DFT results

## BiInNi2Zr2 [I-42d, No. 122], holes
HSE06+SOC results
peak relaxation-time-normalized power factor at room temperature: 16 ×10¹⁰ W/(m K² s)
peak relaxation-time-normalized power factor at 600 K: 38 ×10¹⁰ W/(m K² s)
peak relaxation-time-normalized power factor at 900 K: 54 ×10¹⁰ W/(m K² s)

## johachidolite (AlCaB3O7), holes
HSE06+SOC results
peak relaxation-time-normalized power factor at room temperature: 28 ×10¹⁰ W/(m K² s)
peak relaxation-time-normalized power factor at 600 K: 39 ×10¹⁰ W/(m K² s)
peak relaxation-time-normalized power factor at 900 K: 43 ×10¹⁰ W/(m K² s)